Computed values

Calculations on Hf2VMo3Si3 (Amm2) with MACE-MPA-0 (machine-learned potential) yield a cell volume (18 atoms) of 281.7 Å³.

Calculations on EuBeF4 (I4_1/a, #88) with r2SCAN yield a cell volume V of 295.7 Å³ and a number of formula units Z of 4.

With PBEsol, we obtain for D03 Fe3Ga (Fm-3m) a conventional cell volume of 181.9 Å³, a number of atoms in the cell of 16 and a volume per atom of 11.37 Å³.

With MACE-MPA-0 (machine-learned potential), we obtain for CaMg2Cu2 (P-1, #2) a unit-cell volume of 109.0 Å³, a number of atoms in the cell of 5 and a volume per atom of 21.79 Å³.

With HSE06, we obtain for Zr6PtBiSb (P-6) a volume of the conventional unit cell (9 atoms) of 199.4 Å³.

With BEEF-vdW, we obtain for tungsten triselenide (Cmcm, #63) a conventional cell volume of 431.9 Å³, a number of formula units Z of 4 and a volume per atom of 26.99 Å³.

With PBE+D3(BJ), we obtain for chromium dibromide (C2/m, #12) (remark: not the ground state) a conventional cell volume (Z = 2) of 156.4 Å³.

With r2SCAN, we obtain for Zr3Ta2C5 (R-3m) a unit-cell volume (hexagonal axes, Z = 3) of 365.7 Å³ and a volume per atom of 12.19 Å³.

Calculations on LiMnF4 (P21/c) with r2SCAN+U+rVV10 yield a cell volume (Z = 2) of 128.8 Å³.

With AM05, we obtain for Ca3MgF8 (Cmmm, #65) a cell volume of 306.3 Å³ and a number of atoms in the cell of 24.

Calculations on Ra2CuTeO6 (C2/m, #12) with r2SCAN+U yield a cell volume of 596.0 Å³ and a number of formula units Z of 4.

With r2SCAN, we obtain for NaMgScWO6 (P2_1, #4) a unit cell volume (Z = 2) of 215.8 Å³ and a volume per atom of 10.79 Å³.

Calculations on ordered MgS0.5Te0.5 (P3m1, #156) with PBEsol yield a volume of the unit cell (4 atoms) of 110.0 Å³.

With PBEsol, we obtain for Ga2AlP3 (P3m1) a conventional cell volume (6 atoms) of 121.3 Å³.

With PET-OMat-S (machine-learned potential), we obtain for Y2Sc3In3N8 (Pmm2, #25) a conventional cell volume of 206.7 Å³ and a number of formula units Z of 1.

With PBEsol, we obtain for ilmenite-type magnesium metastannate (R-3, #148) a unit cell volume (hexagonal axes, 30 atoms) of 348.6 Å³.

Calculations on Zr2GaN (R-3m, #166) with LDA yield a unit-cell volume (hexagonal axes, 12 atoms) of 184.9 Å³.

Calculations on Cd5In2Te8 (I-4m2, #119) with r2SCAN+rVV10 yield a unit-cell volume of 1045 Å³, a number of atoms in the cell of 30 and a volume per atom of 34.82 Å³.

With HSE06, we obtain for KRb3Zn2Se4 (Cm) a volume of the unit cell of 642.6 Å³ and a number of atoms in the cell of 20.

Calculations on Ba2TiRuO6 (P4/mmm, #123) with MACE-MPA-0 (machine-learned potential) yield a volume of the conventional unit cell (Z = 1) of 133.2 Å³ and a volume per atom of 13.32 Å³.

Calculations on Ni2FeGe (P4/mmm) with r2SCAN yield a unit cell volume of 46.20 Å³ and a number of formula units Z of 1.

With PBEsol, we obtain for VSnO2 (R-3m, #166) a cell volume V (hexagonal axes) of 160.1 Å³ and a number of atoms in the cell of 12.

With PBEsol, we obtain for sidorenkite (Na3MnCPO7) a unit cell volume of 309.8 Å³ and a number of formula units Z of 2.

Calculations on ordered PtS0.5Se1.5 (Pm, #6) with GFN1-xTB (tight binding) (remark: doubtful: it relaxed to a cell whose proportions differ from the given one's by over 8%) yield a volume of the unit cell (6 atoms) of 114.3 Å³ and a volume per atom of 19.06 Å³.

Calculations on ordered ZrS1.5Se0.5 (Pm, #6) with r2SCAN+D3(BJ) yield a volume of the conventional unit cell (6 atoms) of 139.5 Å³.

Calculations on Cu2Al3 (P-3m1) with MACE-MPA-0 (machine-learned potential) yield a cell volume V of 74.17 Å³ and a number of formula units Z of 1.

With PBEsol, we obtain for LuBi(BO3)2 (Pc) a volume of the conventional unit cell of 239.0 Å³ and a number of formula units Z of 2.

With r2SCAN+U, we obtain for Rb3Tl3CoF8 (R-3m) a volume of the conventional unit cell (hexagonal axes, Z = 3) of 975.6 Å³.

With r2SCAN, we obtain for Cu5Au (Cmmm) a volume of the unit cell (Z = 2) of 150.2 Å³ and a volume per atom of 12.52 Å³.

With GFN1-xTB (tight binding), we obtain for zirconium(IV) sulfide (Fd-3m, #227) a volume of the conventional unit cell of 1184 Å³, a number of formula units Z of 16 and a volume per atom of 24.66 Å³.

With r2SCAN, we obtain for CuNbO4 (P-1, #2) a cell volume of 135.6 Å³ and a number of formula units Z of 2.

Calculations on W3ReSe2Te6 (Pm, #6) with r2SCAN+D3(BJ) yield a conventional cell volume of 299.7 Å³ and a number of atoms in the cell of 12.